First-principles data

Q: What does r2SCAN+rVV10 give for Cu4CaAs2 [R-3m]?
A: The density is 6.74 g/cm³, the energy above competing phases is 17 meV/atom, the cohesive energy is 3.96 eV/atom and the states at Fermi level is 0.19 per eV per atom.

Q: What does r2SCAN+rVV10 give for amorphous Sb35Se65 (remark: a learned potential made the glass)?
A: The density is 5.133 g/cm³ and the formation energy is -0.145 eV/atom.

Q: What does r2SCAN+rVV10 give for BeB12N2 [R-3m]?
A: The density is 2.57 g/cm³, the energy above competing phases is -74 meV/atom and the cohesive energy is 6.44 eV/atom.

Q: What does r2SCAN give for Cu5YO4 [C2/c]?
A: The density is 5.96 g/cm³, the energy above competing phases is 33 meV/atom and the cohesive energy is 4.82 eV/atom.

Task: estimate the r2SCAN result for AgCoTi4 [P4/mmm].
Answer: density 6.29 g/cm³, energy above competing phases 1 meV/atom, cohesive energy 4.55 eV/atom and states at Fermi level 0.58 per eV per atom

Task: estimate the r2SCAN result for Tc7MoZr3Sc [Cm].
Answer: density 8.90 g/cm³, energy above competing phases 10 meV/atom, cohesive energy 6.20 eV/atom and states at Fermi level 0.99 per eV per atom

Q: What does r2SCAN give for RhPuB4 [Pbam]?
A: The density is 10.49 g/cm³, the energy above competing phases is 19 meV/atom, the cohesive energy is 6.16 eV/atom and the states at Fermi level is 0.25 per eV per atom.

Q: What does r2SCAN give for Sn4CaBa [F-43m]?
A: The density is 5.89 g/cm³.

Task: estimate the r2SCAN result for Rh2La3Ge4 [C2/m].
Answer: density 7.55 g/cm³, energy above competing phases 31 meV/atom, cohesive energy 5.19 eV/atom and states at Fermi level 0.45 per eV per atom

Q: What does r2SCAN give for Na2HfSiO5 [Pna21] (no spin)?
A: The density is 4.49 g/cm³ and the cohesive energy is 5.98 eV/atom.

Task: estimate the r2SCAN result for In2Ge5 [R-3m].
Answer: density 6.456 g/cm³, mean distance to the nearest neighbour 2.881 Å, lattice constant a 4.714 Å, lattice constant c 23.77 Å and mean distance from the Ge site to its 14 nearest neighbours 3.215 Å

Task: estimate the r2SCAN+U result for Cu2O4Se-II.
Answer: density 5.08 g/cm³ and energy above competing phases -3 meV/atom

Q: What does r2SCAN give for Pd2HfMg [Cmmm]?
A: The density is 10.02 g/cm³, the mean distance to the nearest neighbour is 2.795 Å, the lattice constant a is 6.618 Å, the lattice constant b is 13.17 Å, the lattice constant c is 3.162 Å and the mean distance from the Hf site to its 14 nearest neighbours is 2.991 Å.

Q: What does r2SCAN+U give for MnTiTaO6 [P42nm]?
A: The density is 6.41 g/cm³.

Q: What does r2SCAN give for V12CuGe3 [Pmmm]?
A: The density is 6.97 g/cm³, the energy above competing phases is 22 meV/atom, the cohesive energy is 4.75 eV/atom and the states at Fermi level is 1.07 per eV per atom.

Q: What does r2SCAN give for Ga3N2 [Pm]?
A: The density is 6.09 g/cm³, the energy above competing phases is 34 meV/atom, the cohesive energy is 4.11 eV/atom and the states at Fermi level is 0.07 per eV per atom.

Q: What does r2SCAN give for Sn3Zn4Ba2Ge [P-4m2]?
A: The density is 6.50 g/cm³.

Q: What does r2SCAN give for Mg2ZnHg9S6Te6 [Cm]?
A: The density is 6.712 g/cm³, the mean distance to the nearest neighbour is 2.568 Å, the lattice constant a is 7.599 Å, the lattice constant b is 13.15 Å, the lattice constant c is 14.47 Å and the β of the conventional cell is 100.1 °.

Q: What does PBEsol give for AlS [Pnnm]?
A: The density is 2.170 g/cm³, the mean distance to the nearest neighbour is 2.297 Å, the lattice constant a is 5.389 Å, the lattice constant b is 9.314 Å, the lattice constant c is 3.600 Å and the mean distance from the Al site to its 4 nearest neighbours is 2.374 Å.

Q: What does PBEsol give for Co2Al2SiGe [P4mm] (1 + 1 superlattice)?
A: The density is 5.611 g/cm³, the mean distance to the nearest neighbour is 2.402 Å, the lattice constant a is 3.834 Å, the lattice constant c is 5.486 Å, the mean distance from Ge to its 10 nearest neighbours is 2.604 Å and the mean distance from Si to its 10 nearest neighbours is 2.572 Å.

Task: estimate the r2SCAN+rVV10 result for amorphous Si–Al–Zn–La–O (17.7 at.% Si, 9.4 at.% Al, 6 at.% Zn, 4.5 at.% La and 62.3 at.% O) (remark: a learned potential made the glass).
Answer: density 3.42 g/cm³

Task: estimate the HSE06 result for RhLiRb2F6 [Fm-3m].
Answer: density 4.612 g/cm³, mean distance to the nearest neighbour 2.195 Å, lattice constant a 8.284 Å and mean distance from the Li site to its 6 nearest neighbours 2.151 Å

Task: estimate the r2SCAN result for olivine-type Mg2SiS4.
Answer: density 2.43 g/cm³, energy above competing phases -44 meV/atom and cohesive energy 4.17 eV/atom

Task: estimate the r2SCAN result for Cu2Ag2O3 [I41/amd].
Answer: density 7.03 g/cm³, energy above competing phases 8 meV/atom and cohesive energy 3.66 eV/atom

Task: estimate the r2SCAN+U result for GdTiO3 [Cmcm].
Answer: density 7.28 g/cm³ and energy above competing phases 20 meV/atom

Task: estimate the r2SCAN+rVV10 result for Cr2ScAs3 [R3m].
Answer: density 5.82 g/cm³, cohesive energy 4.26 eV/atom and states at Fermi level 0.19 per eV per atom

Task: estimate the r2SCAN result for Bi2MnZr4 [I4/mcm].
Answer: density 8.32 g/cm³, energy above competing phases -31 meV/atom, cohesive energy 4.77 eV/atom and states at Fermi level 0.41 per eV per atom

Task: estimate the r2SCAN+rVV10 result for amorphous Si–Mg–O (29.1 at.% Si, 6.4 at.% Mg and 64.5 at.% O) (remark: a learned potential made the glass).
Answer: density 2.373 g/cm³, Young's modulus 73.447 GPa, mean coordination of the cations 4.099, mean bond length 1.704 Å and formation energy -2.957 eV/atom

Task: estimate the r2SCAN result for Y3Pd3Al2Cd [Amm2].
Answer: density 6.782 g/cm³, mean distance to the nearest neighbour 2.756 Å, lattice constant a 3.871 Å, lattice constant b 12.64 Å, lattice constant c 7.527 Å and mean distance from the Al site to its 12 nearest neighbours 3.053 Å

Q: What does r2SCAN give for VNbSrNaO6 [P21]?
A: The density is 4.92 g/cm³, the energy above competing phases is 29 meV/atom and the cohesive energy is 5.97 eV/atom.

Q: What does r2SCAN+D4 give for TiTe5 [Cmcm]?
A: The density is 5.87 g/cm³, the energy above competing phases is 4 meV/atom and the states at Fermi level is 0.10 per eV per atom.

Task: estimate the r2SCAN+rVV10 result for AlYSr2O5 [Pbcm].
Answer: density 5.13 g/cm³, energy above competing phases 8 meV/atom and cohesive energy 6.34 eV/atom